First-principles data

tetragonal SnPtMnO6 [P4_2nm, No. 102]
functional: r2SCAN+U
constant-volume heat capacity (Cv, 50 K): 17.1 J/(mol K)
constant-volume heat capacity (Cv, 100 K): 58.5 J/(mol K)
constant-volume heat capacity (Cv, 200 K): 121.5 J/(mol K)
constant-volume heat capacity (Cv, 298 K): 160.2 J/(mol K)
constant-volume heat capacity (Cv, 600 K): 203.4 J/(mol K)
constant-volume heat capacity (Cv, 1000 K): 216.9 J/(mol K)

Ca2ZrWO6 [P21/c]
functional: r2SCAN+U
constant-volume heat capacity (Cv, 50 K): 27 J/(mol K)
constant-volume heat capacity (Cv, 100 K): 85 J/(mol K)
constant-volume heat capacity (Cv, 200 K): 162 J/(mol K)
constant-volume heat capacity (Cv, 298 K): 199 J/(mol K)
constant-volume heat capacity (Cv, 600 K): 234 J/(mol K)
constant-volume heat capacity (Cv, 1000 K): 244 J/(mol K)

cubic Cs3SbS3 [P2_13, No. 198]
functional: r2SCAN+rVV10
constant-volume heat capacity (Cv, 50 K): 95.2 J/(mol K)
constant-volume heat capacity (Cv, 100 K): 133.7 J/(mol K)
constant-volume heat capacity (Cv, 200 K): 159.6 J/(mol K)
constant-volume heat capacity (Cv, 298 K): 167.3 J/(mol K)
constant-volume heat capacity (Cv, 600 K): 172.9 J/(mol K)
constant-volume heat capacity (Cv, 1000 K): 173.6 J/(mol K)

Zn4MnTe5 [I-4]
functional: r2SCAN+rVV10
constant-volume heat capacity (Cv, 50 K): 105 J/(mol K)
constant-volume heat capacity (Cv, 100 K): 185 J/(mol K)
constant-volume heat capacity (Cv, 200 K): 230 J/(mol K)
constant-volume heat capacity (Cv, 298 K): 240 J/(mol K)
constant-volume heat capacity (Cv, 600 K): 247 J/(mol K)
constant-volume heat capacity (Cv, 1000 K): 249 J/(mol K)

Sr6TeSe2S3 [C2/m]
functional: r2SCAN+rVV10
constant-volume heat capacity (Cv, 50 K): 112 J/(mol K)
constant-volume heat capacity (Cv, 100 K): 217 J/(mol K)
constant-volume heat capacity (Cv, 200 K): 275 J/(mol K)
constant-volume heat capacity (Cv, 298 K): 288 J/(mol K)
constant-volume heat capacity (Cv, 600 K): 296 J/(mol K)
constant-volume heat capacity (Cv, 1000 K): 299 J/(mol K)

hexagonal WSe2 [P6_3mc, No. 186]
functional: r2SCAN+rVV10
constant-volume heat capacity (Cv, 50 K): 16.2 J/(mol K)
constant-volume heat capacity (Cv, 100 K): 42.0 J/(mol K)
constant-volume heat capacity (Cv, 200 K): 63.3 J/(mol K)
constant-volume heat capacity (Cv, 298 K): 69.3 J/(mol K)
constant-volume heat capacity (Cv, 600 K): 73.5 J/(mol K)
constant-volume heat capacity (Cv, 1000 K): 74.4 J/(mol K)
observed: WSe2 (P63/mmc): heat capacity = 72.6 J/(mol K) (298.15 K)

rocksalt CaTe [Fm-3m, No. 225]
functional: r2SCAN+rVV10
constant-volume heat capacity (Cv, 50 K): 20.8 J/(mol K)
constant-volume heat capacity (Cv, 100 K): 37.6 J/(mol K)
constant-volume heat capacity (Cv, 200 K): 46.2 J/(mol K)
constant-volume heat capacity (Cv, 298 K): 48.2 J/(mol K)
constant-volume heat capacity (Cv, 600 K): 49.4 J/(mol K)
constant-volume heat capacity (Cv, 1000 K): 49.8 J/(mol K)

cubic Al5AuS8 [F-43m, No. 216]
functional: DFT (r2SCAN)
constant-volume heat capacity (Cv, 50 K): 50 J/(mol K)
constant-volume heat capacity (Cv, 100 K): 139 J/(mol K)
constant-volume heat capacity (Cv, 200 K): 256 J/(mol K)
constant-volume heat capacity (Cv, 298 K): 301 J/(mol K)
constant-volume heat capacity (Cv, 600 K): 336 J/(mol K)
constant-volume heat capacity (Cv, 1000 K): 344 J/(mol K)

MgZnSeS [R3m]
functional: DFT (r2SCAN)
constant-volume heat capacity (Cv, 50 K): 24.8 J/(mol K)
constant-volume heat capacity (Cv, 100 K): 54.4 J/(mol K)
constant-volume heat capacity (Cv, 200 K): 82.0 J/(mol K)
constant-volume heat capacity (Cv, 298 K): 90.8 J/(mol K)
constant-volume heat capacity (Cv, 600 K): 97.6 J/(mol K)
constant-volume heat capacity (Cv, 1000 K): 98.8 J/(mol K)

monoclinic CoZnSr3O6 [C2/c, No. 15]
functional: r2SCAN+U
constant-volume heat capacity (Cv, 50 K): 36 J/(mol K)
constant-volume heat capacity (Cv, 100 K): 103 J/(mol K)
constant-volume heat capacity (Cv, 200 K): 187 J/(mol K)
constant-volume heat capacity (Cv, 298 K): 226 J/(mol K)
constant-volume heat capacity (Cv, 600 K): 261 J/(mol K)
constant-volume heat capacity (Cv, 1000 K): 270 J/(mol K)

rhombohedral WS2
functional: r2SCAN+rVV10
constant-volume heat capacity (Cv, 50 K): 9.6 J/(mol K)
constant-volume heat capacity (Cv, 100 K): 26.4 J/(mol K)
constant-volume heat capacity (Cv, 200 K): 52.2 J/(mol K)
constant-volume heat capacity (Cv, 298 K): 63.0 J/(mol K)
constant-volume heat capacity (Cv, 600 K): 71.7 J/(mol K)
constant-volume heat capacity (Cv, 1000 K): 73.5 J/(mol K)
observed: WS2 (C7, P63/mmc): heat capacity = 63.5 J/(mol K) (298.15 K)

GaCrSnO6 [P42nm]
functional: r2SCAN+U
constant-volume heat capacity (Cv, 50 K): 17.1 J/(mol K)
constant-volume heat capacity (Cv, 100 K): 56.7 J/(mol K)
constant-volume heat capacity (Cv, 200 K): 126.0 J/(mol K)
constant-volume heat capacity (Cv, 298 K): 165.6 J/(mol K)
constant-volume heat capacity (Cv, 600 K): 206.1 J/(mol K)
constant-volume heat capacity (Cv, 1000 K): 217.8 J/(mol K)

Y2Cu(SO4)2(TeO3)2 [P-1]
functional: DFT (r2SCAN)
constant-volume heat capacity (Cv, 50 K): 69 J/(mol K)
constant-volume heat capacity (Cv, 100 K): 174 J/(mol K)
constant-volume heat capacity (Cv, 200 K): 298 J/(mol K)
constant-volume heat capacity (Cv, 298 K): 370 J/(mol K)
constant-volume heat capacity (Cv, 600 K): 466 J/(mol K)
constant-volume heat capacity (Cv, 1000 K): 500 J/(mol K)

Sr4NiO6 [R-3c]
functional: r2SCAN+U
constant-volume heat capacity (Cv, 50 K): 38 J/(mol K)
constant-volume heat capacity (Cv, 100 K): 103 J/(mol K)
constant-volume heat capacity (Cv, 200 K): 190 J/(mol K)
constant-volume heat capacity (Cv, 298 K): 229 J/(mol K)
constant-volume heat capacity (Cv, 600 K): 262 J/(mol K)
constant-volume heat capacity (Cv, 1000 K): 270 J/(mol K)

orthorhombic ordered In0.5Ga0.5N [Pmc2_1, No. 26]
functional: DFT (r2SCAN)
constant-volume heat capacity (Cv, 50 K): 6.4 J/(mol K)
constant-volume heat capacity (Cv, 100 K): 16.0 J/(mol K)
constant-volume heat capacity (Cv, 200 K): 28.8 J/(mol K)
constant-volume heat capacity (Cv, 298 K): 37.0 J/(mol K)
constant-volume heat capacity (Cv, 600 K): 45.8 J/(mol K)
constant-volume heat capacity (Cv, 1000 K): 48.4 J/(mol K)

Zn2NI [Pnma]
functional: DFT (r2SCAN)
constant-volume heat capacity (Cv, 50 K): 40.4 J/(mol K)
constant-volume heat capacity (Cv, 100 K): 60.4 J/(mol K)
constant-volume heat capacity (Cv, 200 K): 76.0 J/(mol K)
constant-volume heat capacity (Cv, 298 K): 85.2 J/(mol K)
constant-volume heat capacity (Cv, 600 K): 95.2 J/(mol K)
constant-volume heat capacity (Cv, 1000 K): 98.0 J/(mol K)